DFT results

Mo2Nb6CN (#225) by DFT (r2SCAN) -> E_f -0.17 eV atom⁻¹
B7N2P2As3 (#8) by r²SCAN+rVV10 -> E_f -0.15 eV atom⁻¹
NiCuNa2F7 (#74) by r²SCAN+U -> E_f -2.36 eV atom⁻¹
Ga3MnY3Ge2 (#189) by DFT (r2SCAN) -> E_f -0.71 eV atom⁻¹
InCuNiMn (#216) by DFT (r2SCAN) -> E_f -0.12 eV atom⁻¹
Mn2GeS4 (#227) by DFT (r2SCAN) -> E_f -0.74 eV atom⁻¹
Al4Au4Ca (#137) by DFT (r2SCAN) -> E_f -0.53 eV atom⁻¹
RuTiSr4O8 (#65) by DFT-PBEsol -> E_f -2.70 eV atom⁻¹